When CsOs2O6 [Fd-3m] is calculated with BEEF-vdW, the unit cell volume (72 atoms) is 1089 Å³. We ran r²SCAN on LaMnSbO6 [P312] and found that its unit cell volume (9 atoms) is 118.8 Å³ and its volume per atom is 13.20 Å³. When CeAm2N3 [Immm] is calculated with r²SCAN, the unit cell volume (12 atoms) is 191.4 Å³. When antiperovskite K3OBr is calculated with r²SCAN, the unit cell volume (Z = 1) is 139.9 Å³ and the volume per atom is 27.99 Å³. We ran r²SCAN on Ba3SiSe2S2O [Cm] and found that its unit cell volume (Z = 2) is 530.5 Å³. We ran HSE on MgZn8GeF20 [C2/m] and found that its unit cell volume (Z = 2) is 723.6 Å³. We ran r2SCAN+SOC on ditantalum silicide (Ta2Si) [I4/mcm] and found that its unit cell volume is 192.0 Å³, its number of formula units Z is 4 and its volume per atom is 16.00 Å³. When TmMn6InSn5 [P-6m2] is calculated with GGA-PBE, the unit cell volume is 231.9 Å³ and the number of atoms in the cell is 13. We ran HISS on Al3N2P [I-4m2] and found that its unit cell volume (12 atoms) is 155.7 Å³. When Fr2Ag3Au3S4 [P-1] is calculated with PET-MAD-S 1.6 (machine-learned potential) (remark: doubtful: it relaxed to a cell whose proportions differ from the given one's by over 8%), the unit cell volume is 373.3 Å³ and the number of atoms in the cell is 12. When La4Ti5TcO18 [P-3] is calculated with HSE, the unit cell volume (28 atoms) is 348.3 Å³. We ran r²SCAN on monoclinic zirconia [P21/c] and found that its unit cell volume (12 atoms) is 141.7 Å³. We ran r²SCAN on Zr6IrBiSb [P-62c] and found that its unit cell volume (Z = 2) is 400.6 Å³ and its volume per atom is 22.26 Å³. We ran LDA on Sc4SeTe5 [R-3m] and found that its unit cell volume (hexagonal axes) is 799.0 Å³ and its number of atoms in the cell is 30. When Cd5Ag [P4/mmm] is calculated with LDA, the unit cell volume (6 atoms) is 114.7 Å³. We ran r²SCAN on tetragonal barium molybdate and found that its unit cell volume (24 atoms) is 401.9 Å³. We ran SevenNet-l3i5 (machine-learned potential) on strontium stannate (SrSnO3) [Imma] and found that its unit cell volume (Z = 4) is 275.7 Å³. We ran PET-OMat-S (machine-learned potential) on lithium disulfide (LiS) [P-62m] and found that its unit cell volume (12 atoms) is 201.5 Å³. We ran PBE+D3(BJ) on AsPN2I4 [Cm] and found that its unit cell volume (16 atoms) is 545.2 Å³. We ran rev-vdW-DF2 on VSn2PtTe8 [P3m1] and found that its unit cell volume (12 atoms) is 340.9 Å³. We ran MACE-MPA-0 (machine-learned potential) on SrCaAgP [F-43m] and found that its unit cell volume (16 atoms) is 411.3 Å³. When ordered NbAs0.4P0.6 [P-6m2] is calculated with r²SCAN, the unit cell volume is 166.3 Å³, the number of atoms in the cell is 10 and the volume per atom is 16.63 Å³. We ran GFN1-xTB (tight binding) on zincblende indium phosphide [F-43m] and found that its unit cell volume is 213.4 Å³ and its number of formula units Z is 4. When Cu3Zn [P63/mmc] is calculated with r²SCAN, the unit cell volume (8 atoms) is 95.15 Å³.